Crystal	Symmetry	Theory	Result
perovskite KZnF₃	No. 221	DFT-PBE	volume of the conventional unit cell 70.60 Å³; number of atoms in the cell 5
cubic VMo₂Re	No. 216	DFT-r2SCAN	volume of the conventional unit cell (Z = 4) 236.0 Å³
orthorhombic Sn₂Cd₂PbSeTe₄	No. 65	PET-OMAD-S (machine-learned potential)	volume of the conventional unit cell (Z = 4) 1161 Å³
orthorhombic BaSr₂	No. 71	DFT-r2SCAN	volume of the conventional unit cell 359.8 Å³; number of formula units Z 2
MnFePd3Ni3	Pmmm	PET-OMat-S (machine-learned potential)	volume of the conventional unit cell 104.9 Å³; number of formula units Z 1
tetragonal V₂Ir	No. 139	PET-OMat-S (machine-learned potential)	volume of the conventional unit cell (6 atoms) 82.04 Å³
WTaNb2C2	P3m1	PET-OMAD-S (machine-learned potential)	volume of the conventional unit cell 80.15 Å³; number of formula units Z 1; volume per atom 13.36 Å³
Zn3SeTe2	P-3m1	DFT-PBEsol	volume of the conventional unit cell 127.3 Å³; number of atoms in the cell 6
V4Mn5	I4/mmm	DFT-r2SCAN	volume of the conventional unit cell (18 atoms) 208.2 Å³
orthorhombic BC₂P	No. 17	PW91	volume of the conventional unit cell 68.12 Å³; number of atoms in the cell 8
CdZnGe2AsP3	P1	DFT-r2SCAN	volume of the conventional unit cell 174.4 Å³; number of atoms in the cell 8
TiMnO4	Cmmm	SevenNet-0 (machine-learned potential)	volume of the conventional unit cell 122.5 Å³; number of atoms in the cell 12
cubic YCu₃Ni₄O₁₂	No. 204	DFT-r2SCAN	volume of the conventional unit cell 366.0 Å³; number of atoms in the cell 40
cubic perovskite TaAgO₃	-	MACE-MPA-0 (machine-learned potential)	volume of the conventional unit cell 68.71 Å³; number of atoms in the cell 5
NaYGeSe4	P21	DFT-r2SCAN	volume of the conventional unit cell (Z = 2) 389.8 Å³
triclinic MgCdPtO₄	No. 1	DFT-r2SCAN	volume of the conventional unit cell (28 atoms) 341.0 Å³; volume per atom 12.18 Å³
monoclinic TaRu₂Pt	No. 12	DFT-r2SCAN	volume of the conventional unit cell (Z = 2) 118.0 Å³
monoclinic Na₃RbAg₂Bi₂	No. 6	DFT-PBEsol	volume of the conventional unit cell 239.7 Å³; number of formula units Z 1
tetragonal LaCu₂Zn₂	No. 139	BEEF-vdW	volume of the conventional unit cell (Z = 2) 191.2 Å³; volume per atom 19.12 Å³
cubic BP	-	DFT-r2SCAN	volume of the conventional unit cell 93.09 Å³; number of formula units Z 4
reidite (ZrSiO₄)	No. 88	MACE-MPA-0+D3(BJ) (machine-learned potential)	volume of the conventional unit cell 242.1 Å³; number of formula units Z 4
MgYAg2	P4/mmm	DFT-HSE06	volume of the conventional unit cell 86.21 Å³; number of formula units Z 1; volume per atom 21.55 Å³
monoclinic CsKSn₂	No. 15	DFT-r2SCAN	volume of the conventional unit cell (32 atoms) 1455 Å³
tetragonal RbAlTe₂	No. 140	r2SCAN+rVV10	volume of the conventional unit cell 539.0 Å³; number of atoms in the cell 16
monoclinic Cs₃FeO₃	No. 12	r2SCAN+U	volume of the conventional unit cell 657.7 Å³; number of atoms in the cell 28; volume per atom 23.49 Å³
monoclinic TaMo₂C₂	No. 14	DFT-r2SCAN	volume of the conventional unit cell (80 atoms) 955.2 Å³
monoclinic TlC₂O₂	No. 12	DFT-r2SCAN	volume of the conventional unit cell 336.4 Å³; number of atoms in the cell 20
hexagonal LaIr₃Cu₂	No. 191	DFT-r2SCAN	volume of the conventional unit cell (Z = 1) 100.2 Å³
hexagonal NbAuGa	No. 194	MS1	volume of the conventional unit cell (6 atoms) 98.69 Å³
SrMoO3	Imma	DFT-r2SCAN	volume of the conventional unit cell (Z = 4) 252.8 Å³
monoclinic Au₃CuSn₄	No. 12	SevenNet-0 (machine-learned potential)	volume of the conventional unit cell 362.6 Å³; number of formula units Z 2; volume per atom 22.66 Å³
cubic Ca₃Co₄As₄	No. 217	DFT-r2SCAN	volume of the conventional unit cell (22 atoms) 382.4 Å³